- Pd₃Sb₂Se₂ in C2/m, No. 12: r2SCAN meta-GGA number of 4d electrons per palladium atom in filled states 9.1, palladium 4d band centre (filled states only, Fermi level at zero) -3.57 eV, number of 5s electrons per antimony atom in filled states 1.8, antimony 5s band centre (filled states only, Fermi level at zero) -9.34 eV, number of 5p electrons per antimony atom in filled states 3.0, antimony 5p band centre (filled states only, Fermi level at zero) -3.62 eV